Calculated properties

At the DFT-HSE06 level, ordered W₀.₂₅Mo₀.₇₅N in P3m1, #156 shows a lowest q = 0 optical phonon frequency ν_opt (minus sign if imaginary) of 53.37 cm-1. At the DFT-r2SCAN level, Ag₈Ge in I4/mmm, #139 shows a distance between nearest silver atoms of 2.90 angstrom and a NN Ag–Ge separation of 2.90 angstrom. According to r2SCAN+rVV10, CoV₂S₆ in C2/m, #12 (for T = 300 K) has a median phonon group velocity (heat-carrying modes, κ_max direction) of 2.7 km s⁻¹ and a median heat-carrier lifetime in the most thermally conductive direction of 12 ps. At the DFT-r2SCAN level, Hg₂P₂O₇·2H₂O in P1̄, #2 shows a single-crystal elastic constant C45 of 0.0 GPa, a single-crystal elastic constant C46 of 0.0 GPa and a single-crystal elastic constant C56 of 3.3 GPa. At the DFT-PBEsol level, BeZn₄SeTe₄ in Imm2, #44 (+1.5% biaxial strain in (001), no Poisson relaxation) shows a static k value of 11.5. At the DFT-r2SCAN level, Ca₂ZrS₄ in Pbam, #55 shows a CBM effective mass of 0.79 m0. At the DFT-r2SCAN level, La₄RhPtAu₂ in P2/m, #10 shows a DOS at EF with SOC of 0.57 per eV per atom. At the DFT-r2SCAN level, YGaGe2 in P4/mmm shows a shear modulus of 34.6 GPa, a Young's modulus of 90.5 GPa, a transverse contraction ratio of 0.31, a ρ_calc of 6.43 g/cm³, a bulk modulus (K) of 78.3 GPa and a universal anisotropy factor AU of 0.36. According to PET-OMat-S (machine-learned potential), GaAl₂Bi₃ in P3m1, #156 has a B0 of 37 GPa. At the DFT-r2SCAN level, Mn₃Pt₇ in C2/m, #12 shows a B0 of 211 GPa. At the r2SCAN with HSE06 band edges level, Si_Ga in Sr₂GaNbO₆ in I4/m, #87 (remark: further charges may be stable) shows a zero-phonon energy for hole capture at a centre of charge 0 of 4.21 eV, a Franck–Condon shift for hole capture at charge 0 of 0.86 eV, a mean phonon energy ħω for hole capture at q = 0 of 80 meV, a Huang–Rhys factor (lower bound) for hole capture in the 0 charge state of 10.7, a classical hole capture barrier (q = 0) of 3.28 eV and an emission peak energy for radiative hole capture in charge state 0 of 3.35 eV. At the PBEsol+DMFT level, Co2NiAl5 in R-3m (at 3 GPa) shows a largest persistent d-electron local moment in the paramagnet of 0.613 μ_B, a max. d-shell μ_inst of 1.512 μ_B and a mass enhancement m*/m of 1.968. At the the study of a defect (r2SCAN, against HSE06's band edges) level, Seᵢ in Sr₃MoO₆ in R3̄, #148 shows a mid-gap defect formation energy in the most favourable chemical-potential limit of 1.84 eV and an energy to form the interstitial from its elemental reservoir at a mid-gap Fermi level of 1.21 eV. According to mBEEF, Mo₃Co₂NiSi₃ in P3m1, #156 (+2% strain along the [11̄00] axis, no transverse cell relaxation) has an average DOS within approximately ±0.2 eV of the Fermi level of 0.550 states/eV per atom. According to HSE06 with spin–orbit coupling, holes in L12 ScAl3 in Pm-3m has an absolute Seebeck coefficient S(T = 600 K) at doping level N = 1e+18 cm⁻³ of 2 uV/K, an absolute Seebeck coefficient S(T = 600 K) at doping level N = 1e+19 cm⁻³ of 2 uV/K, an absolute Seebeck coefficient S(T = 600 K) at doping level N = 1e+20 cm⁻³ of 2 uV/K and an absolute Seebeck coefficient S(T = 600 K) at doping level N = 1e+21 cm⁻³ of 1 uV/K. At the DFT-r2SCAN level, Na₂CaMgF₆ in P2₁/c, #14 shows a hole effective mass perpendicular to the ab plane of 4.9 m0, an effective mass of holes in the a direction of 28 m0 and a b-axis hole effective mass of 29 m0.